Calculated properties

Ca$_3$SiF$_2$ (No. 63) by DFT-LDA → unit cell volume 491.4 Å³, number of formula units Z 4
Nb$_4$SiTe$_4$ (No. 72) by r²SCAN+rVV10 → conventional cell volume 950.8 Å³, number of atoms in the cell 36
MoAlF$_6$ (No. 14) by r²SCAN+U+rVV10 → unit cell volume (16 atoms) 195.2 Å³, volume per atom 12.20 Å³
Ta4Pt4AlIn3 (P-43m) by PET-OMat-S (machine-learned potential) → volume of the conventional unit cell 240.0 Å³, number of atoms in the cell 12
Pt$_3$Zr (No. 194) by GGA-PBE → volume of the conventional unit cell (8 atoms) 132.7 Å³
ScTaCN (R3m) by r²SCAN → cell volume (hexagonal axes) 135.1 Å³, number of formula units Z 3, volume per atom 11.26 Å³
Mg4GeSe3S2 (Cm) by HISS → cell volume V 394.1 Å³, number of atoms in the cell 20, volume per atom 19.70 Å³
AgCuNiSn (Pmm2) by GGA-PBE → unit cell volume 127.0 Å³, number of atoms in the cell 8
In$_4$Co$_2$Fe (No. 139) by HISS (remark: doubtful) → volume of the conventional unit cell (14 atoms) 270.1 Å³
Pd$_4$YLa (No. 216) by r²SCAN → unit-cell volume 464.9 Å³, number of atoms in the cell 24
Ni$_3$CoYB (No. 21) by SevenNet-l3i5 (machine-learned potential) → unit-cell volume (24 atoms) 297.3 Å³, volume per atom 12.39 Å³
GaCuLu (No. 194) by GGA-PBEsol → conventional cell volume 104.8 Å³, number of formula units Z 2
Co$_4$FeZr (No. 216) by GAM → cell volume (Z = 4) 315.5 Å³
Cd2ZnSeTe2 (Cmc21) by Stillinger-Weber (force field) → cell volume 716.1 Å³, number of formula units Z 4, volume per atom 29.84 Å³
Lu$_5$Si$_3$ (No. 193) by HSEsol → unit cell volume (Z = 2) 352.6 Å³, volume per atom 22.04 Å³
B1 AgBr by PBEsol+D3(BJ) → volume of the unit cell (8 atoms) 175.0 Å³
SnGe$_7$C$_2$ (No. 119) by GFN1-xTB (tight binding) → conventional cell volume 400.7 Å³, number of formula units Z 2
Pb$_4$SeTe$_3$ (No. 123) by MACE-MPA-0 (machine-learned potential) → conventional cell volume 273.5 Å³, number of formula units Z 1
MoW$_2$TaSe$_8$ (No. 25) by rev-vdW-DF2 → volume of the conventional unit cell (Z = 1) 250.2 Å³
Hg$_3$ZnCa$_4$As$_4$ (No. 1) by r²SCAN → unit cell volume 299.6 Å³, number of formula units Z 1
Pd$_3$Li$_2$O$_7$ (No. 165) by r²SCAN → unit cell volume 542.4 Å³, number of atoms in the cell 48
ThPtSb (P63mc) by r²SCAN → cell volume (Z = 2) 150.2 Å³, volume per atom 25.04 Å³
Ta2O5 (I4/mmm) by GGA-PBE → conventional cell volume (14 atoms) 266.1 Å³
VCaRbI$_5$Cl (No. 1) by GGA-PBEsol → conventional cell volume (9 atoms) 356.3 Å³
Cu$_3$CsO$_2$ (No. 164) by r²SCAN+rVV10 → unit-cell volume 120.9 Å³, number of atoms in the cell 6
Ga$_2$RuLa$_5$ (No. 55) by r²SCAN → cell volume V (16 atoms) 470.9 Å³
RuTiLiP (No. 216) by GGA-PBEsol → unit cell volume (Z = 4) 198.2 Å³
MoHg$_3$Mg$_8$SbTe$_{11}$ (No. 1) by r²SCAN+rVV10 → cell volume 804.2 Å³, number of atoms in the cell 24
SrAg2Se2 (P-3m1) by DFT-LDA → volume of the unit cell 113.9 Å³, number of atoms in the cell 5
PtNi$_3$Mn (No. 107) by GGA-PBEsol (remark: not the ground state) → unit cell volume (10 atoms) 117.1 Å³
Zr$_2$AlTlO$_6$ (No. 38) by MACE-MPA-0 (machine-learned potential) → unit cell volume 375.7 Å³, number of formula units Z 2
IrB (No. 62) by OFR2 (remark: doubtful) → cell volume V (8 atoms) 92.10 Å³, volume per atom 11.51 Å³